tetragonal Hf2ZrO6 [P42/mnm, No. 136] / PBE / cell volume 232.6 Å³ / number of formula units Z 2 / volume per atom 12.92 Å³
Fe2CrO6 [I212121] / PBE / unit cell volume (36 atoms) 1109 Å³ / volume per atom 30.80 Å³
Ag8In2SnPbSb4 [Cmmm] / LDA / conventional cell volume 696.3 Å³ / number of formula units Z 2
monoclinic La4AuZn2Al [C2/m, No. 12] / PBEsol / conventional cell volume 1231 Å³ / number of formula units Z 6
CoPdIn2 [P4/mmm] / r2SCAN / unit cell volume 65.68 Å³ / number of formula units Z 1
trigonal Zn6Se5S [P31m, No. 157] / PBEsol / unit cell volume 262.4 Å³ / number of formula units Z 1
cubic VCr7 [Pm-3, No. 200] / r2SCAN+rVV10 / unit cell volume 92.92 Å³ / number of atoms in the cell 8
monoclinic Sc3AlN4 [Pm, No. 6] / SevenNet-l3i5 (machine-learned potential) / unit cell volume 102.1 Å³ / number of formula units Z 1
trigonal ZrMoSe2Te2 [P-3m1, No. 164] / rev-vdW-DF2 / volume of the conventional unit cell (6 atoms) 145.1 Å³
trigonal In3Ag2Co2Sb3 [P3m1, No. 156] / HSE06 / volume of the conventional unit cell 212.4 Å³ / number of atoms in the cell 10
rhombohedral Cs3Mn2O8 [R-3m, No. 166] / r2SCAN / unit-cell volume (hexagonal axes, 39 atoms) 767.5 Å³ / volume per atom 19.68 Å³
cubic NbPt2 [Fd-3m, No. 227] / HSE06 / unit cell volume (24 atoms) 391.4 Å³
monoclinic NaAsSeS [Pm, No. 6] / r2SCAN+rVV10 / unit cell volume (Z = 1) 93.68 Å³
tetragonal Be3ZnO4 [I-42m, No. 121] / SOGGA / volume of the conventional unit cell 126.8 Å³ / number of atoms in the cell 16 / volume per atom 7.928 Å³
rhombohedral scandium monochloride (ScCl) [R-3m, No. 166] / r2SCAN+rVV10 / conventional cell volume (hexagonal axes, Z = 6) 274.9 Å³
monoclinic Mo7O(P2O7)6 [Pm, No. 6] / r2SCAN+U / unit-cell volume 857.5 Å³ / number of atoms in the cell 62
orthorhombic La10Zn6O21 [Ima2, No. 46] / r2SCAN+U / volume of the unit cell (Z = 4) 2068 Å³ / volume per atom 13.97 Å³
Co3Sn2S2 [R-3m] / PBE / conventional cell volume (hexagonal axes, Z = 3) 331.0 Å³
orthorhombic SrNiSi [Pnma, No. 62] / r2SCAN / unit cell volume (12 atoms) 263.8 Å³ / volume per atom 21.98 Å³
cubic CaAcPt4 [F-43m, No. 216] / r2SCAN / cell volume 478.1 Å³ / number of atoms in the cell 24 / volume per atom 19.92 Å³
monoclinic PbFe2O4 [Cc, No. 9] / CHGNet 0.3.0 (machine-learned potential) / conventional cell volume (28 atoms) 464.7 Å³
tetragonal Zr4CN2 [I4/mmm, No. 139] / PBEsol / cell volume 193.9 Å³ / number of formula units Z 2
FeSi-type PdGa / PBEsol / unit-cell volume 116.2 Å³ / number of formula units Z 4
gamma-nickel / PBE+rVV10L / cell volume (4 atoms) 42.98 Å³